First-principles data

PBEsol gives Ga4BAs4Sb in R3m, No. 160 a volume of the conventional unit cell (hexagonal axes) of 659.6 Å³, a number of atoms in the cell of 30 and a volume per atom of 21.99 Å³. PET-MAD-S 1.6 (machine-learned potential) gives MgPd2Zn5 in C2/m, No. 12 a volume of the conventional unit cell of 240.6 Å³ and a number of formula units Z of 2.